Calculated properties

Tl2SrFeCl6 (P2_1/c)
functional: r2SCAN+U+rVV10
magnetic moment: 0.00 μB/formula unit